First-principles data

VAl$_{3}$O$_{6}$ in R3 by HSE06 → B (HSE06) 249 GPa, shear modulus calculated with the HSE06 hybrid functional 129 GPa, Young's modulus E from the HSE06 hybrid functional 330 GPa